Simulation summary

| Crystal | Space group | Method | Remark | Result |
|---|---|---|---|---|
| SrFe5P3 | Cmcm | DFT-r2SCAN | - | unit cell volume 523.1 Å³; number of atoms in the cell 36 |
| Ag2Au2SiSe4 | I222 | r2SCAN+rVV10 | - | unit cell volume 420.8 Å³; number of formula units Z 2 |
| ThIrPb | P-62m | DFT-PBEsol | - | unit cell volume (Z = 3) 206.3 Å³ |
| CrCo2 | Immm | DFT-HSE06 | doubtful: the cell isn't fully relaxed | unit cell volume (Z = 2) 76.99 Å³ |
| Hg3RhSe2F5 | Cm | DFT-r2SCAN | - | unit cell volume 456.1 Å³; number of atoms in the cell 22 |
| Cr2Al4SiB2 | Cmmm | DFT-r2SCAN | - | unit cell volume (Z = 2) 222.1 Å³; volume per atom 12.34 Å³ |
| KSr2BiO5 | Immm | DFT-HSE06 | - | unit cell volume (18 atoms) 303.9 Å³; volume per atom 16.88 Å³ |
| Ba2VWO6 | Fm-3m | DFT-r2SCAN | - | unit cell volume 527.2 Å³; number of atoms in the cell 40; volume per atom 13.18 Å³ |
| Hg2GeSe4 | Aem2 | PET-OMAD-S (machine-learned potential) | - | unit cell volume 728.2 Å³; number of atoms in the cell 28 |
| ReTeMo2O12 | I4mm | DFT-PBE | - | unit cell volume (32 atoms) 447.9 Å³; volume per atom 14.00 Å³ |
| RbKCuAs | P21/m | r2SCAN+rVV10 | - | unit cell volume (8 atoms) 228.2 Å³; volume per atom 28.53 Å³ |
| CaAuBi | P63/mmc | BEEF-vdW | - | unit cell volume (Z = 2) 174.1 Å³ |